Formula; Symmetry; Functional; Remark; Result
BaSn₅; P6/mmm, No. 191; DFT (r2SCAN); -; net magnetic moment 0.00 μB/formula unit
Sr₂OsRhO₆; R3̄, No. 148; LAK; another spin order may be lower; total spin moment per formula unit 3.0 μB
Ag₂HgTiO₄; P2/c, No. 13; hybrid DFT (HSE06); -; magnetic moment 0.00 μB/formula unit
K₂SiF₆; P3̄m1, No. 164; hybrid DFT (HSE06); -; total magnetic moment 0.00 μB per formula unit
Hf2BeAl3; R-3m; DFT (r2SCAN); -; net magnetic moment 0.00 μB/formula unit
ZnPt(CN)3; C2/m; DFT (r2SCAN); -; magnetic moment 0.00 μB/formula unit
V₄H₇; P4̄3m, No. 215; DFT (r2SCAN); -; total spin moment per formula unit 0.00 μB
C₄H₈Cl₄O₂Re; C2/c, No. 15; r2SCAN+rVV10; -; total magnetic moment 0.00 μB/formula unit
ZnAl₂B₆; P6/mmm, No. 191; r2SCAN+rVV10; -; net moment per formula unit 0.00 μB
ZnTi₂SnO₆; P3̄, No. 147; DFT (r2SCAN); -; net moment 0.00 μB per formula unit
VMoO₃; R3c, No. 161; DFT (r2SCAN); -; total spin moment 0.00 μB/formula unit
Zr2VNi; P4/mmm; DFT (r2SCAN); -; magnetic moment 0.00 μB per formula unit
AgMo₄O₆F₁₄; P1̄, No. 2; DFT (r2SCAN); -; total magnetic moment 0.00 μB per formula unit
Ru₈CuAl; P2/m, No. 10; DFT (r2SCAN); -; magnetic moment 0.00 μB/formula unit
YCuO3; P63cm; r2SCAN+U; -; magnetic moment 0.00 μB per formula unit
MnO2; P42nm; rSCAN; -; net magnetic moment 0.00 μB/formula unit
LiCaP; Pnma, No. 62; DFT (r2SCAN); -; magnetic moment 0.00 μB per formula unit
LaCo₂GeP; I4mm, No. 107; hybrid DFT (HSE06); -; magnetic moment 2.83 μB/formula unit
Tb₂Pd₃CuP₄; C222, No. 21; DFT (r2SCAN); 4f moments left out; net magnetic moment 0.00 μB/formula unit
RbAcTiO₄; P2₁2₁2₁, No. 19; DFT (r2SCAN); -; net moment 0.00 μB/formula unit
C₄₀H₂₄CuN₆O₆; P1̄, No. 2; r2SCAN+rVV10; -; magnetic moment per formula unit 1.00 μB
Ni₂FeInMo₂O₈; Pmma, No. 51; r2SCAN+U; -; net magnetic moment per formula unit 1.00 μB
FeCo₂; P6̄m2, No. 187; WC; another spin order may be lower; net moment 5.51 μB per formula unit
elpasolite Cs₂KCuF₆; -; OFR2; other calculations of this phase find no net moment; net magnetic moment 2.0 μB/formula unit
Pd₃FePt₄; P4/mmm, No. 123; DFT (LDA); another spin order may be lower; net moment 3.37 μB per formula unit
MnPtGe; P6̄m2, No. 187; MS-B86bl; -; net moment 3.79 μB per formula unit
ErNi₄Au; F4̄3m, No. 216; DFT (PBEsol); another spin order may be lower; total magnetic moment per formula unit 3.72 μB
Co₅Al₂In; Cmmm, No. 65; DFT (PBEsol); another spin order may be lower; magnetic moment per formula unit 4.51 μB
WMoS₄; P3̄m1, No. 164; r2SCAN+rVV10; -; net moment 0.00 μB/formula unit
Tl₂CuNbS₄; Fddd, No. 70; r2SCAN+rVV10; -; total magnetic moment per formula unit 0.00 μB
Ta₅Fe; P4/mmm, No. 123; DFT (r2SCAN); other calculations of this phase find no net moment; magnetic moment 0.60 μB per formula unit
Ti₂Sn₃O₁₀; P4̄2₁m, No. 113; hybrid DFT (HSE06); -; total magnetic moment 0.00 μB/formula unit